Within PET-OMAD-S (machine-learned potential), Pb3HgSTe3 [Amm2] is found to have a unit-cell volume of 508.3 Å³, a number of atoms in the cell of 16 and a volume per atom of 31.77 Å³.
Within r²SCAN, ScRuAl [P4/nmm] is found to have a volume of the conventional unit cell of 100.7 Å³, a number of formula units Z of 2 and a volume per atom of 16.78 Å³.